Simulation summary

Pb2CGe in P63mc by GGA-PBE -> volume of the unit cell (8 atoms) 205.7 Å³, volume per atom 25.72 Å³
K2AgSbCl6 in Fm-3m by GGA-PBE -> volume of the unit cell 1222 Å³, number of formula units Z 4
NbMo7 in Im-3m, #229 by GGA-PBEsol -> volume of the unit cell (16 atoms) 249.1 Å³
GaAl2Ge in R3m, #160 by GGA-PBEsol -> volume of the unit cell (hexagonal axes) 224.5 Å³, number of formula units Z 3
Nb2AlGa in P2/c, #13 by GGA-PBEsol -> volume of the unit cell 262.6 Å³, number of formula units Z 4
InAl3Sb2As2 in Amm2, #38 by r²SCAN -> volume of the unit cell (16 atoms) 437.9 Å³
Ag8Ga in I4/mmm, #139 by vdW-DF2 -> volume of the unit cell (18 atoms) 361.7 Å³
Ge3C in Imm2 by GFN1-xTB (tight binding) -> volume of the unit cell 291.0 Å³, number of atoms in the cell 16, volume per atom 18.19 Å³
Ta5VCN2 in P3m1 by SCAN -> volume of the unit cell (9 atoms) 116.0 Å³, volume per atom 12.89 Å³
zinc tin nitride in R3m, #160 by SevenNet-0+D3(BJ) (machine-learned potential) -> volume of the unit cell (hexagonal axes, 12 atoms) 164.7 Å³
titanium ditelluride in P6_3mc, #186 by DFT-LDA -> volume of the unit cell (6 atoms) 149.2 Å³
Ba2AgP in R-3m by r²SCAN -> volume of the unit cell (hexagonal axes) 463.7 Å³, number of formula units Z 3
Y4InS3 in I4/mmm, #139 by PET-MAD-S 1.6 (machine-learned potential) -> volume of the unit cell 379.9 Å³, number of formula units Z 2
rock-salt zirconium mononitride by revTPSS -> volume of the unit cell (8 atoms) 96.24 Å³, volume per atom 12.03 Å³
In4P2AsSb in Cm, #8 by GFN1-xTB (tight binding) -> volume of the unit cell 457.8 Å³, number of formula units Z 2, volume per atom 28.61 Å³
Mg2Sb in I4/mmm, #139 by GGA-PBEsol -> volume of the unit cell (Z = 4) 278.1 Å³, volume per atom 23.17 Å³
Li2TaSbO6 in P4/m, #83 by RPBE -> volume of the unit cell 117.3 Å³, number of atoms in the cell 10, volume per atom 11.73 Å³
Y2Zn3 in Immm, #71 by r²SCAN+rVV10 -> volume of the unit cell (10 atoms) 207.8 Å³, volume per atom 20.78 Å³
Zn3S2Se in Pmn2_1, #31 by r²SCAN -> volume of the unit cell (12 atoms) 246.9 Å³, volume per atom 20.58 Å³
InGa2AlSb4 in Pmm2, #25 by r²SCAN -> volume of the unit cell 244.0 Å³, number of formula units Z 1
Fe2Co3Ni3 in Fmmm, #69 by GGA-PBEsol -> volume of the unit cell 338.7 Å³, number of formula units Z 4
Na3Li2PdBi2 in P-4m2, #115 by r²SCAN -> volume of the unit cell (Z = 1) 170.9 Å³
K5H4Cl in Immm, #71 by GGA-PBEsol -> volume of the unit cell 485.3 Å³, number of formula units Z 2
cadmium diarsenide in I4_122, #98 by DFT-LDA -> volume of the unit cell (Z = 4) 289.5 Å³